Within r2SCAN, Cs$_3$Tl$_3$WO$_6$ in R3, no. 146 is found to have a unit cell volume (hexagonal axes, Z = 3) of 844.7 Å³. Li$_2$Co$_2$Rh$_2$Ga$_5$ in Cmcm, no. 63 was studied in PBEsol, where its unit cell volume equals 562.3 Å³, its number of formula units Z equals 4 and its volume per atom equals 12.78 Å³. Within MS2, NaBeBi in P6$_3$/mmc, no. 194 is found to have a unit cell volume (6 atoms) of 146.4 Å³ and a volume per atom of 24.40 Å³. YNi$_4$ZnSn$_2$ in R-3m, no. 166 was studied in SevenNet-0 (machine-learned potential), where its unit cell volume (hexagonal axes, Z = 3) equals 384.6 Å³. Zr$_3$Fe$_4$Sb$_2$ in P-62m, no. 189 was studied in PET-OMAD-S (machine-learned potential), where its unit cell volume (Z = 1) equals 147.6 Å³. Within r2SCAN, ReBe2 in P63/mmc is found to have a unit cell volume (12 atoms) of 116.9 Å³. Mg$_2$Pd$_4$Sn$_3$ in C2/m, no. 12 was studied in r2SCAN, where its unit cell volume equals 331.2 Å³ and its number of atoms in the cell equals 18. Within r2SCAN, SnSiGe$_4$N$_8$ in Pm, no. 6 is found to have a unit cell volume of 176.4 Å³ and a number of atoms in the cell of 14.